| formula | symmetry | case | theory | result |
|---|---|---|---|---|
| lanthanum fluoroselenide | No. 194 | H interstitial defect, growth conditions giving the lowest defect formation energy | r2SCAN with HSE06 band edges | defect formation energy at the valence band maximum (q = +1) 0.29 eV; defect formation energy at the valence band maximum (q = -1) 4.24 eV |
| zircon-type hafnium(IV) silicate | - | substitutional N impurity at the O site neighboring a substitutional F impurity at the O site | HSE06 | (3+/2+) defect level above the top of the valence band 0.74 eV; (3+/2+) defect level below the bottom of the conduction band 6.50 eV; (2+/1+) defect level above the top of the valence band 1.04 eV; (2+/1+) defect level below the bottom of the conduction band 6.20 eV; (1+/0) defect level above the top of the valence band 2.13 eV; (1+/0) defect level below the bottom of the conduction band 5.11 eV |
| CsPTeSe3 | C2/m | - | r2SCAN+rVV10 | cesium electric field gradient (V_zz) 4.74 ×10²¹ V/m²; EFG asymmetry (Cs) 0.66; abs(C_Q) for Cs 0.393 MHz; highest Cs NQR frequency 0.080 MHz; phosphorus electric field gradient (V_zz) -1.64 ×10²¹ V/m²; EFG asymmetry (P) 0.46 |
| In0.375Al0.625As/GaAs0.6875Sb0.3125 on In0.9375Ga0.0625P(001) | - | - | HSE06 + spin-orbit coupling | conduction band offset ΔE_c (positive if lower in In0.375Al0.625As) -0.332 eV; valence band offset ΔE_v (positive if lower in GaAs0.6875Sb0.3125) -0.644 eV; theoretical band gap E_g of In0.375Al0.625As 1.665 eV; theoretical band gap E_g of GaAs0.6875Sb0.3125 0.689 eV |
| Br5MgMnRb | No. 15 | - | r2SCAN+U+rVV10 | abs(C_Q) for Mg 6.05 MHz; highest Mg NQR frequency 1.69 MHz; manganese electric field gradient (V_zz) -1.49 ×10²¹ V/m²; EFG asymmetry (Mn) 0.93; abs(C_Q) for Mn 11.9 MHz; highest Mn NQR frequency 3.17 MHz |
| Rb2CuVI6 | C2 | - | r2SCAN+U+rVV10 | Cu local moment -0.06 Bohr magnetons; V local moment 2.07 Bohr magnetons |
| ordered PbGe0.75Sn0.25 | No. 35 | +1% isotropic strain within the (100) plane | PBEsol | density of states within about 0.2 eV of the Fermi energy 0.291 states/eV per atom; mean in-plane stress σ_∥ (positive = tensile) 0.537 GPa |
| magnesium aluminate (100) [Fd-3m]/indium phosphide (100) [F-43m], lattice match 2 | - | - | r2SCAN+rVV10 | minimum distance across the interface d_min 2.14 angstrom |
| antimony trisulfide (100) [Pnma]/tungsten trioxide (001) [P4/nmm] | - | - | r2SCAN+rVV10 | work of separation 0.18 J/m²; minimum distance across the interface d_min 2.76 angstrom; potential step due to the interface dipole -1.17 eV |
| GaLaMgPt2 | No. 119 | - | r2SCAN | ρ × λ (worst axis) 19.2 ×10⁻¹⁶ Ω m² |
| As32GeHg7Mg8Si16 | No. 82 | - | r2SCANh | net spin moment 0.00 Bohr magnetons per atom |
| Mg4S6Si | No. 9 | - | r2SCAN | average ħω_LO 33 meV |